Calculated properties

orthorhombic NiB (P2$_{1}$2$_{1}$2$_{1}$) was studied in r²SCAN, where its E$_{hull}$ equals 108 meV atom⁻¹, its E$_{coh}$ equals 5.56 eV/atom, its electronic DOS g(E$_{F}$) equals 0.42 per eV per atom, its band-structure Sommerfeld coefficient γ$_{band}$ equals 1.96 mJ/(mol K²) and its density ρ equals 7.35 g/cc. In experiments on NiB (Cmcm), the density is 7.195 g/cm³ (X-ray).

Within r2SCAN+rVV10, Y2BiP (R-3m) is found to have an E$_{hull}$ of 48 meV atom⁻¹, an E$_{coh}$ of 5.16 eV/atom, an electronic DOS g(E$_{F}$) of 0.16 per eV per atom, a band-structure Sommerfeld coefficient γ$_{band}$ of 1.48 mJ/(mol K²), a density ρ of 6.53 g/cc and a formation enthalpy with spin-orbit coupling of -1.464 eV/atom.

Within r²SCAN, tetragonal Ba$_{2}$TaNb$_{4}$O$_{9}$ (P4/mmm) is found to have an E$_{hull}$ of 0.0 meV atom⁻¹, an E$_{coh}$ of 6.80 eV/atom, an electronic DOS g(E$_{F}$) of 0.14 per eV per atom, a band-structure Sommerfeld coefficient γ$_{band}$ of 5.1 mJ/(mol K²), a density ρ of 7.54 g/cc and a formation enthalpy with spin-orbit coupling of -2.843 eV/atom.

Within r²SCAN, tetragonal Sr$_{2}$CuZn$_{3}$Sn$_{4}$ (P$\bar{4}$m2) is found to have an E$_{hull}$ of 28 meV atom⁻¹, an E$_{coh}$ of 2.87 eV/atom, an electronic DOS g(E$_{F}$) of 0.29 per eV per atom, a band-structure Sommerfeld coefficient γ$_{band}$ of 6.9 mJ/(mol K²), a density ρ of 6.35 g/cc and a formation enthalpy with spin-orbit coupling of -0.381 eV/atom.

rhombohedral Y$_{3}$Cu$_{8}$In (R3m) was studied in r²SCAN, where its E$_{hull}$ equals 85 meV atom⁻¹, its E$_{coh}$ equals 4.03 eV/atom, its electronic DOS g(E$_{F}$) equals 0.48 per eV per atom, its band-structure Sommerfeld coefficient γ$_{band}$ equals 13.4 mJ/(mol K²) and its density ρ equals 7.60 g/cc.

Within r²SCAN, hexagonal Mg$_{4}$Zn$_{3}$ (P6/mmm) is found to have an E$_{hull}$ of 33 meV atom⁻¹, an E$_{coh}$ of 1.68 eV/atom, an electronic DOS g(E$_{F}$) of 0.32 per eV per atom, a band-structure Sommerfeld coefficient γ$_{band}$ of 5.32 mJ/(mol K²) and a density ρ of 3.80 g/cc.

Nb3Se3S (P63/m) was studied in r²SCAN, where its E$_{hull}$ equals 0.0 meV atom⁻¹, its E$_{coh}$ equals 5.37 eV/atom, its electronic DOS g(E$_{F}$) equals 0.45 per eV per atom, its band-structure Sommerfeld coefficient γ$_{band}$ equals 7.35 mJ/(mol K²) and its density ρ equals 6.21 g/cc.

Within r²SCAN, V6PdPt (Pm-3) is found to have an E$_{hull}$ of 27 meV atom⁻¹, an E$_{coh}$ of 5.05 eV/atom, an electronic DOS g(E$_{F}$) of 0.98 per eV per atom, a band-structure Sommerfeld coefficient γ$_{band}$ of 18.40 mJ/(mol K²), a density ρ of 9.14 g/cc and a formation enthalpy with spin-orbit coupling of -0.331 eV/atom.